First-principles data

DFT-r2SCAN run on PdMn in P4/mmm, #123 finished: cell volume = 29.75 Å³, number of atoms in the cell = 2
DFT-PBEsol run on Ga2In3AlAs6 in P1, #1 finished: cell volume (Z = 1) = 303.5 Å³